First-principles data

compound; symmetry; theory; result
cubic MgAgSn intermetallic; F-43m; PET-OMAD-S (machine-learned potential); volume of the unit cell (Z = 4) 267.6 Å³
Pd3Cu3Au2; Cmmm; PBEsol; "volume of the unit cell (16 atoms) 224.6 Å³; volume per atom 14.04 Å³"
ThCr2Si2-type BaRu2As2; I4/mmm; PBEsol; volume of the unit cell (10 atoms) 208.1 Å³
hexagonal GeC; P63/mmc; LDA; volume of the unit cell (Z = 2) 62.52 Å³
MgCd3Nb4Bi4; Amm2; r2SCAN; "volume of the unit cell 554.5 Å³; number of formula units Z 2"
rhombohedral magnesium zinc selenide Mg6ZnSe7; R-3m; PBEsol; volume of the unit cell (hexagonal axes, 42 atoms) 838.3 Å³
rhombohedral KBrCl2; R-3m; PBEsol; "volume of the unit cell (hexagonal axes) 337.2 Å³; number of atoms in the cell 12"
orthorhombic MoPdPt intermetallic; Pmmn; r2SCAN; "volume of the unit cell (Z = 2) 89.76 Å³; volume per atom 14.96 Å³"
orthorhombic CrNi2Ga2 intermetallic; Pmma; r2SCAN; volume of the unit cell (10 atoms) 134.8 Å³
orthorhombic barium iron sulfide BaFe2S3; Cmcm; PET-OMat-S (machine-learned potential); "volume of the unit cell 504.5 Å³; number of formula units Z 4"
tetragonal yttrium scandium germanide Y2ScGe2; P4/mbm; r2SCAN; "volume of the unit cell 229.3 Å³; number of formula units Z 2"
orthorhombic Rb(NH3)2Cl; Ibam; r2SCAN+rVV10; "volume of the unit cell 473.2 Å³; number of formula units Z 4; volume per atom 11.83 Å³"
SnGe; F-43m; PBEsol; "volume of the unit cell 228.8 Å³; number of atoms in the cell 8"
tetragonal strontium platinum aluminum silicide SrPt2AlSi; I-4m2; r2SCAN; "volume of the unit cell (Z = 2) 193.2 Å³; volume per atom 19.32 Å³"
rhombohedral Ca2Ir3Ga intermetallic; R-3m; r2SCAN; volume of the unit cell (hexagonal axes, 18 atoms) 320.0 Å³
tetragonal calcium tin telluride CaSn4Te5; I4/mmm; r2SCAN+rVV10; "volume of the unit cell 638.4 Å³; number of formula units Z 2; volume per atom 31.92 Å³"
orthorhombic Zr3TiPd2 intermetallic; Amm2; r2SCAN; "volume of the unit cell 228.5 Å³; number of formula units Z 2; volume per atom 19.04 Å³"
orthorhombic chromium aluminum boride Cr3AlB4; Pmmm; r2SCAN; "volume of the unit cell (Z = 1) 69.84 Å³; volume per atom 8.730 Å³"
tetragonal barium bismuth oxide Ba4Bi3O10; I4/mmm; r2SCAN; volume of the unit cell (34 atoms) 591.3 Å³
monoclinic yttrium scandium nitride Y2Sc5N7; C2/m; PET-MAD-S 1.6+D3(BJ) (machine-learned potential); volume of the unit cell (28 atoms) 339.1 Å³
orthorhombic Sr4V2O4(Se2O5)(SeO3)4; Fdd2; r2SCAN; "volume of the unit cell (264 atoms) 3971 Å³; volume per atom 15.04 Å³"
LiNiVO4; Cmcm; PBE; volume of the unit cell (28 atoms) 298.8 Å³
monoclinic CuAg intermetallic; P21/m; HISS; "volume of the unit cell (4 atoms) 59.95 Å³; volume per atom 14.99 Å³"
tetragonal magnesium nickel oxide MgNiO2; I41/amd; r2SCAN+U; "volume of the unit cell (16 atoms) 147.0 Å³; volume per atom 9.190 Å³"